Crystal & Space group & Theory & Result \\
\hline
BiLuOS$_{2}$ & P4/nmm, tetragonal & SevenNet-l3i5+D3(BJ) (machine-learned potential) & volume of the conventional unit cell (10 atoms) 205.6 Å³; volume per atom 20.56 Å³ \\
MoS$_{3}$TeTi & P3m1, trigonal & PBE+D3(BJ) & unit cell volume (6 atoms) 115.1 Å³ \\
alpha-Sn & Fd-3m & DFT (PBE) & unit-cell volume (8 atoms) 294.6 Å³; volume per atom 36.82 Å³ \\
NpAuPb & F-43m & DFT (PBE) & unit cell volume 335.8 Å³; number of formula units Z 4 \\